DFT results

Crystal & Space group & Functional & Cell volume [Å³] & Number of formula units Z & Volume per atom [Å³] \\
\hline
triclinic PdNiPt₄Ir₆ & P1̄, No. 2 & r2SCAN & 172.0 & 1 & 14.34 \\